Formula & Space group & Case & Functional & Remark & Result \\
\hline
Ca$_2$Sn$_3$O$_8$ & C2/m & electrons & r2SCAN + SOC & - & Seebeck coefficient at 300 K (doping 1e+18 per cm³) -368 μV/K; Seebeck coefficient at 300 K (doping 1e+19 per cm³) -181 μV/K; Seebeck coefficient at 300 K (doping 1e+20 per cm³) -53 μV/K \\
monoclinic Ta$_2$O$_5$ (100)/rhombohedral InGaZnO$_4$ (11$\bar{2}$0) & - & - & r2SCAN+rVV10 with HSE06 band edges & - & valence offset (film less substrate) -0.593 eV; conduction offset (film less substrate) 1.11 eV \\
tetragonal LaOCl (001)/cubic VN (100) interface & - & - & r2SCAN+rVV10 & this method missed its lab check & static permittivity of the film's bulk crystal along the normal 10.5; electronic permittivity of the film's bulk crystal along the normal 3.95 \\
Ba$_2$CoNiGa$_4$ & P$\bar{1}$ & - & r2SCAN+rVV10 & doubtful: it includes the strain energy of another functional's geometry & energy of mixing from BaNiGa2 and BaCoGa2 in the Cmcm structure -1.078 meV/atom \\
ZrCoBC(100) surface & P4/nmm & film 5.0 angstroms in thickness & PBEsol & - & work function 4.4 eV \\
Sr$_3$P$_4$ & Fdd2 & substitutional Se on the P site, Wyckoff site 16b, x = 0.09, y = 0.17, z = 0.99, growth conditions minimizing the defect formation energy & r2SCAN+rVV10 with HSE06 band edges & - & formation energy with Fermi level in mid gap 1.12 eV \\
Gd$_6$TcO$_{12}$ & R$\bar{3}$ & - & HSE06 & - & calculated band gap 1.6 eV \\
CrPd$_4$Ag & Pmmm & - & r2SCAN & - & plasma frequency 3.65 eV; rms Fermi velocity 2.74 ×10⁵ m/s; resistivity times mean free path 12.9 ×10⁻¹⁶ Ω m²; lowest plasma frequency 3.02 eV; highest plasma frequency 4.05 eV; resistivity times mean free path along best axis 11.0 ×10⁻¹⁶ Ω m² \\